## ScAlTa2O8 (P2)
r2SCAN results
remark: doubtful: it includes the strain energy of another functional's geometry
formation energy: -3.35 eV per atom

## BaPd2SnAs (I4/mmm)
r2SCAN results
density: 8.00 g/cm³
energy above competing phases: 26 meV/atom
cohesive energy: 4.08 eV/atom
states at Fermi level: 0.36 per eV per atom

## Sr5Sn2Bi2 (Cmce)
r²SCAN+rVV10 results
states at Fermi level with spin-orbit coupling: 0.36 per eV per atom

## SrLaMgNbO6 (I-4)
r2SCAN results
electron mass (in the ab plane): 2.5 m_e
electron mass (along c): 1.2 m_e

## (001) C12H12Br3N2Sb surface (P-1), outermost layer Br, subsurface HBr
r²SCAN+rVV10 results
outer atoms move out from slab middle (Br): -0.03 Å

## Rb2MnTeO6 (P-3m1)
r²SCAN+U results
volume: 16.9 Å³ per atom

## V5Mn6Ga (Immm)
r2SCAN results
shear modulus: 77 GPa

## Sc3Mn4Ge4 (Immm)
r2SCAN results
log moment slope with log volume: 0.78
hydrostatic bulk modulus: 91.2 GPa

## KCdAsCl6 (P312)
r²SCAN+rVV10 results
energy above hull: 65 meV/atom
cohesive energy: 2.81 eV/atom
density: 2.87 g/cm³

## NiPdV2O8 (P-3m1)
r²SCAN+U shifted to the HSE06 gap results
calculated onset above band gap: 0.14 eV
onset of direct absorption at 10 per μm: 2.98 eV
direct absorption at 589 nm: 0.00 per μm
efficiency of an ideal solar cell 0.5 μm thick by direct absorption: 6.8 %

## LaAuAs, (11-20) surface slab, about 9 Å thick (on the ordered crystal's own axes), with Ag for the outermost Au
PBEsol results
work function: 3.84 eV

## KFeCrF6 (C2/c)
r²SCAN+U results
formation energy: -2.91 eV per atom

## Mg2CoF6 (R3)
r²SCAN+U results
distance to the next valence band of its spin: 0.00 eV
distance to the valence top of the other spin: 0.97 eV

## ordered GaAs0.75P0.25 (P-43m), As on the Ga site
r²SCAN with HSE06 band edges results
remark: further charges may be stable
unpaired electrons (charge +2): 0.00
unpaired electrons (charge +1): 1
unpaired electrons (charge 0): 0.00

## Au2O2(SO4) (Pc)
r2SCAN results
energy above hull: 80 meV/atom
cohesive energy: 3.56 eV/atom
density: 7.15 g/cm³
formation energy with spin-orbit coupling: -0.594 eV/atom

## BaCo3O6 (C2/m)
r²SCAN+U results
mean phonon frequency (Ba): 92 cm-1
mean phonon frequency (Co): 354 cm-1
mean phonon frequency (O): 500 cm-1

## InGaAl2BP5 (Cm)
r2SCAN results
mean electron effective mass: 0.36 electron masses

## Ru deposited on CdS(10-10)
r²SCAN with HSE06 band edges results
remark: this method failed a lab check: a barrier's change between two contacts on one III–V crystal; this method failed a lab check: a barrier's change between two nitrides or other such compounds on Si or Ge
electron barrier: -0.0341 eV
hole barrier: 2.20 eV
measured: Ru on CdS: Schottky barrier for electrons 1.28 eV (in air)

## zircon-type ZrSiO4, Al at the Si position paired with N at the O position
HSE06 results
remark: the host may rearrange around Al_Si–N_O(+2)
metastable transition level above valence band (+2/+1): 2.88 eV
metastable transition level below conduction band (+2/+1): 3.57 eV

## phenacite-type Ge3N4, Ce at the Ge position
r²SCAN with HSE06 band edges results
transition level above valence band (+1/0): 0.55 eV
transition level below conduction band (+1/0): 3.16 eV
transition level above valence band (0/-1): 3.27 eV
transition level below conduction band (0/-1): 0.43 eV

## Ca2MnTaO6 (P2_1/m)
r²SCAN+U results
formation energy: -3.08 eV per atom

## Ca3Au/a-Al2O3
r2SCAN results
remark: a learned potential made the glass; this method failed a lab check: effective work function on HfO₂
effective work function: 3.26 eV

## PbHgPaBr6 (P-31c)
r²SCAN+rVV10 results
magnetisation: 0.032 T

## Sr2CdI6 (P-31m)
HSE06 results
calculated band gap: 3.41 eV